DFT results

Hf4CN3 (Pm-3m, #221) by CHGNet 0.3.0 (machine-learned potential) → volume of the conventional unit cell 95.02 Å³, number of atoms in the cell 8